First-principles data

monoclinic Mn2YBC (space group Cm, no. 8) was studied in DFT (r2SCAN), where its convex hull distance ΔE_hull equals 54 meV/atom, its energy of cohesion equals 5.22 eV/atom, its Fermi-level density of states equals 0.28 per eV per atom, its unenhanced Sommerfeld coefficient γ equals 3.30 mJ/(mol K²) and its ρ equals 5.99 g/cm^3.
Within r2SCAN+rVV10, orthorhombic CuBaSb3 (space group Cmcm, no. 63) is found to have a convex hull distance ΔE_hull of 65 meV/atom, an energy of cohesion of 3.44 eV/atom, a Fermi-level density of states of 0.42 per eV per atom, an unenhanced Sommerfeld coefficient γ of 4.95 mJ/(mol K²), a ρ of 6.78 g/cm^3 and a DFT+SOC formation energy of -0.492 eV/atom.
orthorhombic RhZr3C (space group Cmcm, no. 63) was studied in DFT (r2SCAN), where its convex hull distance ΔE_hull equals 30 meV/atom, its energy of cohesion equals 6.79 eV/atom, its Fermi-level density of states equals 0.91 per eV per atom, its unenhanced Sommerfeld coefficient γ equals 10.70 mJ/(mol K²) and its ρ equals 7.44 g/cm^3.
Within DFT (r2SCAN), monoclinic Pd4ZrHf2P4 (space group Pm, no. 6) is found to have a convex hull distance ΔE_hull of 12 meV/atom, an energy of cohesion of 5.42 eV/atom, a Fermi-level density of states of 0.10 per eV per atom, an unenhanced Sommerfeld coefficient γ of 2.5 mJ/(mol K²), a ρ of 9.03 g/cm^3 and a DFT+SOC formation energy of -1.020 eV/atom.
MnAu8Zn2 (space group C2/m) was studied in DFT (r2SCAN), where its convex hull distance ΔE_hull equals 9 meV/atom, its energy of cohesion equals 3.23 eV/atom, its Fermi-level density of states equals 0.24 per eV per atom, its unenhanced Sommerfeld coefficient γ equals 6.3 mJ/(mol K²), its ρ equals 15.91 g/cm^3 and its DFT+SOC formation energy equals -0.190 eV/atom.
orthorhombic Zn5La2Si (space group Cmcm, no. 63) was studied in DFT (r2SCAN), where its convex hull distance ΔE_hull equals 3 meV/atom, its energy of cohesion equals 2.99 eV/atom, its Fermi-level density of states equals 0.48 per eV per atom, its unenhanced Sommerfeld coefficient γ equals 9.04 mJ/(mol K²) and its ρ equals 6.50 g/cm^3.
Within r2SCAN+rVV10, Ba5Ag2N (space group Fmmm) is found to have a convex hull distance ΔE_hull of 54 meV/atom, an energy of cohesion of 3.09 eV/atom, a Fermi-level density of states of 0.71 per eV per atom, an unenhanced Sommerfeld coefficient γ of 13.36 mJ/(mol K²) and a ρ of 4.85 g/cm^3.
Within DFT (r2SCAN), orthorhombic SnInNb14 (space group Cmmm, no. 65) is found to have a convex hull distance ΔE_hull of 28 meV/atom, an energy of cohesion of 6.03 eV/atom, a Fermi-level density of states of 1.04 per eV per atom, an unenhanced Sommerfeld coefficient γ of 39.2 mJ/(mol K²), a ρ of 8.66 g/cm^3 and a DFT+SOC formation energy of -0.051 eV/atom.
Within DFT (r2SCAN), monoclinic Sn2In3Ba2 (space group C2/m, no. 12) is found to have a convex hull distance ΔE_hull of 65 meV/atom, an energy of cohesion of 3.11 eV/atom, a Fermi-level density of states of 0.35 per eV per atom, an unenhanced Sommerfeld coefficient γ of 5.74 mJ/(mol K²), a ρ of 6.28 g/cm^3 and a DFT+SOC formation energy of -0.572 eV/atom.
tetragonal NbTiSi2As2 (space group P4mm, no. 99) was studied in DFT (r2SCAN), where its convex hull distance ΔE_hull equals 16 meV/atom, its energy of cohesion equals 5.02 eV/atom, its Fermi-level density of states equals 0.31 per eV per atom, its unenhanced Sommerfeld coefficient γ equals 4.38 mJ/(mol K²) and its ρ equals 6.02 g/cm^3.
La5As4Te (space group C2/m) was studied in r2SCAN+rVV10, where its convex hull distance ΔE_hull equals 0.0 meV/atom, its energy of cohesion equals 5.47 eV/atom, its Fermi-level density of states equals 0.25 per eV per atom, its unenhanced Sommerfeld coefficient γ equals 5.8 mJ/(mol K²), its ρ equals 6.17 g/cm^3 and its DFT+SOC formation energy equals -1.877 eV/atom.
tetragonal AlIr5Zr2B2 (space group P4/mbm, no. 127) was studied in DFT (r2SCAN), where its convex hull distance ΔE_hull equals 53 meV/atom, its energy of cohesion equals 7.20 eV/atom, its Fermi-level density of states equals 0.31 per eV per atom, its unenhanced Sommerfeld coefficient γ equals 7.4 mJ/(mol K²), its ρ equals 14.44 g/cm^3 and its DFT+SOC formation energy equals -0.879 eV/atom.